Simulation summary

| compound | symmetry | functional | states at the Fermi level [per eV per atom] |
|---|---|---|---|
| monoclinic Al1 Ga1 Zn1 | C2/m, monoclinic | r²SCAN | 0.33 |
| monoclinic Ag1 Pd1 Y2 | P2_1/m, monoclinic | r²SCAN | 0.54 |
| tetragonal Ir2 Mn1 Zr3 | P4/mmm, tetragonal | r²SCAN | 0.60 |
| La6SnAs2Te3 | C2/m | r2SCAN+rVV10 | 0.39 |
| tetragonal Ir1 Ti2 Zn1 | P4/mmm, tetragonal | r²SCAN | 0.73 |